DFT results

DFT-r2SCAN predicts that GeSe (space group P213) has a unit-cell volume of 1602 Å³ and a number of atoms in the cell of 64.